## CuAg (space group I4_1/amd)
DFT (PBEsol) results
cell volume (Z = 4): 112.7 Å³

## Co2Cu2Ag3Al (space group P4mm)
r2SCAN meta-GGA results
cell volume: 110.6 Å³
number of atoms in the cell: 8
volume per atom: 13.82 Å³